Calculated properties

1. UTeO6 (Cmcm): HSE06+D3 calculated band gap 3.40 eV
2. GaCuBr2Cl2 (#5): HSE calculated band gap 3.60 eV
3. MnPTe3 (R-3): r2SCAN+rVV10 calculated band gap 0.75 eV
4. BiSbS2Br2 (Pmn21): PBE0 calculated band gap 3.08 eV